{"formula": "CsCl-type PdIn", "case": "dilute limit of Al doping", "xc": "DFT-r2SCAN", "remark": "it replaces In; with a chemical potential of -0.49 eV for the replaced atom", "heat of solution ΔH_sol from the pure element [eV]": -0.97}
{"formula": "Cr2AlC MAX phase", "sg": "P63/mmc", "case": "dilute Hf solute", "xc": "DFT-r2SCAN", "remark": "it replaces Cr; with a chemical potential of -0.06 eV for the replaced atom", "heat of solution ΔH_sol from the pure element [eV]": -0.28}
{"formula": "MnPt", "sg": "P4/mmm, tetragonal", "case": "dilute limit of Al doping", "xc": "DFT-r2SCAN", "remark": "it replaces Mn; with a chemical potential of -1.23 eV for the replaced atom", "heat of solution ΔH_sol from the pure element [eV]": -1.61}